LaNi2GeAs [P4/nmm] by r2SCAN → phonon energy below which half of the resistivity at 77 K lies 9.8 meV
SnCa [Cmcm, orthorhombic] by PBEsol + SOC → phonon energy below which half of the resistivity at 77 K lies 9.3 meV
Ru<sub>2</sub>Y<sub>3</sub>Ge<sub>3</sub> [Cmcm, orthorhombic] by r2SCAN → phonon energy below which half of the resistivity at 77 K lies 14 meV
Sn<sub>6</sub>Ru<sub>4</sub>Y [I-42m, tetragonal] by PBEsol + SOC → phonon energy below which half of the resistivity at 77 K lies 10 meV